With r²SCAN, we obtain for AuSi [#63] a density of 8.49 g/cm³, an energy above competing phases of 1 meV/atom, a cohesive energy of 4.06 eV/atom and a states at Fermi level of 0.04 per eV per atom. With r2SCAN+rVV10, we obtain for hexagonal Pd2Ge [P-62m] a density of 10.63 g/cm³, an energy above competing phases of -69 meV/atom, a cohesive energy of 4.86 eV/atom and a states at Fermi level of 0.21 per eV per atom. Experimentally, it has a density of 10.69 g/cm³ (Fe2P type, X-ray density).